Task: estimate the r2SCAN+U result for CrCu3O16P4 (Pm, No. 6).
Answer: nearest neighbours (P–O) 1.50 Å, nearest neighbours (Cu–O) 1.83 Å and nearest neighbours (Cr–O) 1.89 Å

Task: estimate the r2SCAN+rVV10 result for Ag2CuBrCl2 (Cmc21).
Answer: field gradient Vzz (Ag) -4.35 ×10²¹ V/m², field gradient's asymmetry (Ag) 0.34, field gradient Vzz (Cu) 8.57 ×10²¹ V/m², field gradient's asymmetry (Cu) 0.23, quadrupole coupling size (Cu) 45.6 MHz and highest NQR line (Cu) 23.0 MHz